First-principles data

Compound, Space group, Functional, ΔE_RPA (α-NaFeO2 type − this phase) [meV atom⁻¹], Magnitude of the RPA total-energy difference relative to the α-NaFeO2-type phase [meV atom⁻¹]
Zn2OSe, I-42d, the RPA on a second structure type (on r2SCAN's orbitals), 377, 377